Simulation summary

r2SCAN+rVV10 with HSE06 band edges run on K3OI (Pm-3m), N on O's site finished: unpaired electrons (charge +1) = 2, unpaired electrons (charge 0) = 1
r²SCAN run on Hf2CoSn2 (C2/m) finished: net moment = 0.0 μB/atom
r²SCAN run on Sr2PdAl6 (P-3m1) finished: shear modulus = 25.0 GPa, Young's modulus = 66.1 GPa, Poisson ratio = 0.32, density = 3.86 g/cm³, hydrostatic bulk modulus = 60.6 GPa, universal anisotropy index = 2.1
r2SCAN+rVV10 run on KBiHgBr6 (P312) finished: band centre from the valence band top (filled shells, Hg 5d) = -5.32 eV, electrons per atom (filled shells, Br 4p) = 5.5, band centre from the valence band top (filled shells, Br 4p) = -1.27 eV
r2SCAN+SOC run on BaCaZn(110) slab (P4/mmm), 10.9 Å film (remark: doubtful: it includes the strain energy of another functional's geometry) finished: surface energy = 0.4 J/m2
r²SCAN run on TiNb4Mo3(011) slab (Pmmm) finished: surface energy = 2.7 J/m2
r²SCAN run on Ti3Te(101) slab (I-4), Te termination above Ti and, on the other side, Te termination above Ti and Ti finished: mean surface energy = 1.20 J/m², mean tensile surface stress averaged over directions = 1.9 N/m
BLYP run on Pb2VO2(SeO3)2Cl (P21) finished: energy of formation = -1.4 eV/atom
r2SCAN + spin-orbit coupling run on ScCuGe (P-62m) (remark: The undoped crystal's own electrons and holes change the coefficient by 10 μV/K or more up to 10²¹ per cm³ at 300 K, up to 10²¹ at 600 K and up to 10²¹ at 900 K, and the second set's often at heavier doping and lower temperature too. Those values, of which some even have their sign reversed, hang on the overlap, and on giving electrons and holes the same relaxation time. r2SCAN can close a real gap. HSE06 gives these bands no gap) finished: undoped Seebeck coefficient with scattering by density of states (300 K) = -12 μV/K, undoped Seebeck coefficient with scattering by density of states (600 K) = -14 μV/K, undoped Seebeck coefficient with scattering by density of states (900 K) = -9 μV/K
r²SCAN run on Gd2CoOsB4 (P21/m) finished: net moment = 1.6 μB/atom
M05 run on chalcopyrite CuGaS2 finished: calculated widest gap near the Fermi level = 2.988 eV, calculated gap between filled and empty levels = 2.988 eV; vs measured: band gap 2.38 eV (chalcopyrite, 298 K)
HSE run on VPdS2 (R-3m) finished: energy of formation = -0.8 eV/atom